Calculations on CaMg<sub>2</sub>MoN<sub>4</sub> (Pmn2<sub>1</sub>) with r²SCAN yield a calculated electronic band gap E<sub>g</sub> in the nonpolar reference state of 1.04 eV.
With r²SCAN+U, we obtain for LiNbO3-type LiUO<sub>3</sub> a calculated electronic band gap E<sub>g</sub> in the nonpolar reference state of 2.37 eV.
Calculations on Sc<sub>4</sub>Ti<sub>3</sub>O<sub>12</sub> (P1) with r²SCAN yield a calculated electronic band gap E<sub>g</sub> in the nonpolar reference state of 2.51 eV.
With r²SCAN+rVV10, we obtain for Ge2TeSe (R3m) a calculated electronic band gap E<sub>g</sub> in the nonpolar reference state of 0.20 eV.
Calculations on SrSnTeSe (Pmm2) with r²SCAN+rVV10 yield a calculated electronic band gap E<sub>g</sub> in the nonpolar reference state of 0.19 eV.